Computed values

compound; symmetry; case; theory; result
C7H7I2N; Pbcn; -; r2SCAN+rVV10; "mean Bader basin volume (C) 9.5 Å³; mean Bader basin volume (H) 6.5 Å³; mean Bader basin volume (N) 15.9 Å³; mean Bader basin volume (I) 46.0 Å³"
La4Ge2SSe; Imma; Imma chemical order, 46% hetero-pairs; MACE-MPA-0 (machine-learned potential); volume 29.3 Å³/atom